Simulation summary

| formula | space group | functional | result |
|---|---|---|---|
| chalcopyrite GaLiSe2 | - | PBEsol | long-wavelength refractive index (mean over directions) 2.447; birefringence (extraordinary less ordinary index) 0.097 |
| SnCo2Sc6 | Immm | PBE | formation energy -0.4 eV/atom |
| Pt4KAs2 | Cmmm | r2SCAN | net magnetic moment 0.0 μB/atom |
| Zn2SnGeN4 | I-42m | an optimally tuned hybrid (PBE-based, with a spin-orbit correction) | computed excess of the least direct gap over the band gap, by the optimally tuned hybrid 0.00 eV |